Computed values

When the (101) facet of Zn<sub>2</sub>Si<sub>5</sub>O<sub>12</sub> (P2<sub>1</sub>) is calculated with DFT (r2SCAN), the E<sub>surf</sub> is 1.0 J/m².
We ran hybrid DFT (HSE06) on the potassium silver zinc chloride KAgZnCl<sub>5</sub> (C2/c) and found that its maximum magnitude of the atomic-sphere moment μ(Ag) is 0.35 Bohr magnetons.
When the terbium platinum germanide Tb<sub>2</sub>Pt<sub>9</sub>Ge<sub>3</sub> (C2/c) is calculated with DFT (r2SCAN), the g(E<sub>F</sub>) is 0.35 per eV per atom.
When KZn(CO3)F (P-6c2, No. 188) is calculated with DFT (r2SCAN), the n (E ⊥ c) is 1.613 and the refractive index n<sub>c</sub> (E ∥ c) is 1.487.
We ran r2SCAN with spin–orbit coupling on conduction electrons in GeSb<sub>2</sub>Se<sub>4</sub> (R3m) (remark: The undoped crystal's own electrons and holes change the coefficient by 10 μV/K or more up to 10¹⁹ per cm³ at 300 K, up to 10²⁰ at 600 K and up to 10²⁰ at 900 K, and the second set's often at heavier doping and lower temperature too. Those values, of which some even have their sign reversed, hang on the gap, and on giving electrons and holes the same relaxation time. r2SCAN usually makes a gap too narrow. HSE06 gives these bands a gap of 0.08 eV) and found that its 600 K Seebeck coefficient when doped to 1e+18 carriers per cubic centimeter is 25 μV K⁻¹, its 600 K Seebeck coefficient when doped to 1e+19 carriers per cubic centimeter is -22 μV K⁻¹, its 600 K Seebeck coefficient when doped to 1e+20 carriers per cubic centimeter is -146 μV K⁻¹ and its 600 K Seebeck coefficient when doped to 1e+21 carriers per cubic centimeter is -70 μV K⁻¹.
When intermetallic V<sub>3</sub>Rh<sub>2</sub>Pd<sub>3</sub> (Immm) is calculated with DFT (r2SCAN), the ΔH<sub>f</sub> is -0.3 eV atom⁻¹.
We ran r2SCAN+rVV10 on the lanthanum manganese gallium selenide La<sub>3</sub>MnGaSe<sub>7</sub> (P6<sub>3</sub>) and found that its V<sub>zz</sub>(La) is 8.48 ×10²¹ V/m², its lanthanum electric field gradient (EFG) asymmetry parameter is 0.93, its La quadrupolar coupling constant C<sub>Q</sub> (absolute value) is 42.2 MHz, its highest-frequency La NQR line is 8.21 MHz, its V<sub>zz</sub>(Mn) is -0.37 ×10²¹ V/m² and its manganese electric field gradient (EFG) asymmetry parameter is 0.00.
We ran DFT (r2SCAN) on the cesium sodium barium fluoride Cs<sub>2</sub>Na<sub>2</sub>BaF<sub>7</sub> (C2/m) and found that its plasma energy is 0.35 eV, its rms electron group velocity at E<sub>F</sub> is 0.55 ×10⁵ m/s, its product of resistivity and mean free path is 306 ×10⁻¹⁶ Ω m², its lowest Drude plasma frequency is 0.05 eV, its largest intraband plasma frequency is 0.45 eV and its electrical resistivity times electron mean free path (ρ·λ) for transport along the best axis is 207 ×10⁻¹⁶ Ω m².